Calculated properties

Calculations on Fe on Al's site in amorphous LaAlO3 with HSE06 (remark: this method failed its lab check; a learned potential made the glass) yield a site-to-site standard deviation of the ε(+1/0) transition level relative to the valence band maximum of 0.28 eV, a site-to-site standard deviation of the ε(0/-1) transition level relative to the valence band maximum of 0.22 eV and a site-to-site standard deviation of the ε(-1/-2) transition level relative to the valence band maximum of 0.28 eV.

With HSE06, we obtain for the point defect Sr_In in non-crystalline InGaZnO4 (remark: this method failed its lab check; a learned potential made the glass) a site-to-site standard deviation of the ε(0/-1) transition level relative to the valence band maximum of 0.27 eV.

Calculations on the point defect La_Zr in non-crystalline Zr2Al2O7 with HSE06 (remark: this method failed its lab check; a learned potential made the glass; the carrier often lies away from the defect) yield a site-to-site standard deviation of the ε(0/-1) transition level relative to the valence band maximum of 0.22 eV.

With HSE06, we obtain for the point defect Ag_i in non-crystalline GeO2 (remark: this method failed its lab check; a learned potential made the glass) a site-to-site standard deviation of the ε(+2/+1) transition level relative to the valence band maximum of 0.21 eV, a site-to-site standard deviation of the ε(+1/0) transition level relative to the valence band maximum of 0.18 eV, a site-to-site standard deviation of the ε(0/-1) transition level relative to the valence band maximum of 0.54 eV and a site-to-site standard deviation of the ε(+1/-1) transition level relative to the valence band maximum of 0.28 eV.

Calculations on the point defect Al_In in non-crystalline In2O3 with HSE06 (remark: this method failed its lab check; a learned potential made the glass) yield a site-to-site standard deviation of the ε(+1/0) transition level relative to the valence band maximum of 0.24 eV.

Calculations on the point defect K_i in non-crystalline TeO2 with HSE06 (remark: this method failed its lab check; a learned potential made the glass; the carrier often lies away from the defect) yield a site-to-site standard deviation of the ε(+1/0) transition level relative to the valence band maximum of 0.10 eV.

With HSE06, we obtain for Cr on Si's site in amorphous Na2Si2O5 (remark: this method failed its lab check; a learned potential made the glass; HSE06 spreads holes too much in silica; the carrier often lies away from the defect) a site-to-site standard deviation of the ε(+2/+1) transition level relative to the valence band maximum of 0.28 eV.

With HSE06, we obtain for the point defect O_i in non-crystalline La2Si2O7 (remark: this method failed its lab check; a learned potential made the glass) a site-to-site standard deviation of the ε(0/-1) transition level relative to the valence band maximum of 0.56 eV, a site-to-site standard deviation of the ε(-1/-2) transition level relative to the valence band maximum of 0.37 eV and a site-to-site standard deviation of the ε(0/-2) transition level relative to the valence band maximum of 0.43 eV.